Computed values

r2SCAN gives barium trimolybdate in P21/c an electron mass (along b) of 0.72 m_e, an electron mass (at 26° from the normal to the ab plane) of 4.8 m_e and an electron mass (at 26° from a) of 19 m_e.
r2SCAN+rVV10 predicts that an Al(110)/La2O2Se(0001) junction, coincidence cell 4 has a shortest distance across of 1.83 Å and an interface dipole of 1.99 eV.
r2SCAN+rVV10 gives Bi5 Ga2 In5 in C2/m an electrons per atom (filled shells, In 5s) of 1.4, a band centre from the Fermi level (filled shells, In 5s) of -4.68 eV, an electrons per atom (filled shells, In 5p) of 1.7, an electrons per atom (filled shells, Ga 4s) of 1.4, a band centre from the Fermi level (filled shells, Ga 4s) of -5.49 eV and an electrons per atom (filled shells, Ga 4p) of 1.8.
r2SCAN shifted to the HSE06 gap predicts that N6 Sr7 Ti1 in Pbcn has a calculated onset above band gap of 0.33 eV, an onset of direct absorption at 10 per μm of 3.11 eV, a direct absorption at 589 nm of 0.00 per μm and an efficiency of an ideal solar cell 0.5 μm thick by direct absorption of 8.9 %.
r2SCAN+D3(BJ) predicts that InGa7Se6S2 in P3m1 (+2% uniaxial strain along [11-20], other dimensions held) has an energy relative to the unstrained cell of 2.976 meV/atom and a uniaxial stress, positive in tension of 1.911 GPa.
r2SCAN+D3(BJ) predicts that silicon tetrahydride in I-43m (remark: doubtful: two programs disagree under rev-vdW-DF2) has a volume of 12.8 Å³/atom.
r2SCAN predicts that Ac2 Mn1 Np1 O8 in P-1 has a calculated band gap of 0.62 eV.
r2SCAN+rVV10 and r2SCAN predicts that ordered CdTe0.8Se0.2 in P3m1 has a largest longitudinal e of 0.18 C/m², a largest longitudinal d of 4.6 pC/N, a largest shear d of 8.8 pC/N, a size of hydrostatic d of 0.3 pC/N, a largest longitudinal g of 50.6 mV m/N and a largest thickness coupling k2 of 0.5 %.